When Pd<sub>12</sub>AuBi<sub>3</sub> in P4/mmm is calculated with DFT (r2SCAN), the elastic constant (C11) is 198 GPa, the elastic constant (C12) is 123 GPa, the elastic constant (C13) is 123 GPa, the elastic constant (C33) is 186 GPa, the elastic constant (C44) is 56.6 GPa and the elastic constant (C66) is 51.3 GPa. We ran DFT (r2SCAN) on LiSc<sub>3</sub>Rh<sub>8</sub>Ga<sub>4</sub> in Pm-3m and found that its formation energy is -0.94 eV/atom. When ZrTeClI in R3m is calculated with rVV10, the lowest optical phonon at the zone centre (negative if imaginary) is 64.12 cm⁻¹. When SrGa<sub>2</sub>O(BO<sub>3</sub>)<sub>2</sub> in R32 is calculated with r²SCAN with spin–orbit coupling, the valence spin splitting is 1 meV and the conduction spin splitting is 0.00 meV. When a neutral O vacancy (5-fold site) in Ba2CuZnO4 in P4/mmm (32-atom cell) is calculated with r²SCAN+D3(BJ), the density of states within about 0.4 eV of the Fermi level is 0.100 states/eV per atom. We ran r²SCAN+rVV10 on Sr3Ca3As4P2 in P-62m and found that its calculated band gap is 0.39 eV. When CsNO<sub>2</sub> in Imm2 is calculated with GAM, the lowest optical phonon at the zone centre (negative if imaginary) is 21.96 cm⁻¹, the mean electronic relative permittivity is 2.128 and the long-wavelength refractive index (mean over directions) is 1.459. We ran r²SCAN+U on Ba<sub>2</sub>ZrMoO<sub>6</sub> in I4/mmm and found that its energy above hull is 2 meV/atom and its density is 6.50 g/cm³. When GeTe<sub>2</sub> in I-42d is calculated with r²SCAN with spin–orbit coupling, the valence spin splitting is 42 meV, the valence spin splitting coefficient α is 0.64 eV Å and the conduction spin splitting is 17 meV. When RbLiSnF6 in P312 is calculated with G0W0+BSE, the binding energy of the lowest direct exciton is 3.214 eV, the energy of the lowest bright exciton is 7.419 eV and the refractive index at 589 nm with excitons is 1.394. When the (114) surface of Ba3Cu2O5 in Immm (ending in Cu over BaO) is calculated with DFT (r2SCAN), the filled surface states above valence top is 0.20 eV, the empty surface states below conduction bottom is 0.23 eV and the tensile surface stress averaged over directions is -0.1 N/m. When Hg2SeBrCl in C2/m is calculated with r²SCAN+rVV10, the mean Bader basin volume (Hg) is 25.6 Å³, the mean Bader basin volume (Se) is 29.3 Å³, the mean Bader basin volume (Br) is 37.0 Å³ and the mean Bader basin volume (Cl) is 29.2 Å³. When GeVAsO<sub>6</sub> in P312 is calculated with DFT (r2SCAN), the density is 4.923 g/cm³, the mean distance to the nearest neighbour is 1.890 Å, the lattice constant a is 4.919 Å, the lattice constant c is 4.739 Å and the mean distance from the Ge site to its 6 nearest neighbours is 2.284 Å. When HfZr<sub>2</sub>N in R-3m is calculated with DFT (r2SCAN), the elastic constant (C11) is 299 GPa, the elastic constant (C12) is 74.3 GPa, the elastic constant (C13) is 63.3 GPa, the elastic constant (C33) is 281 GPa, the elastic constant (C44) is 51.0 GPa and the elastic constant (C14) is 35.0 GPa. When Ti2PdZn5 in I4/mmm is calculated with DFT (r2SCAN), the quadrupole coupling size (Pd) is 37.2 MHz and the highest NQR line (Pd) is 11.2 MHz. We ran r²SCAN+rVV10 shifted to the HSE06 gap on Ac2SnI2 in R-3m and found that its refractive index at 589 nm (across c) is 2.72 and its refractive index at 589 nm (along c) is 3.37.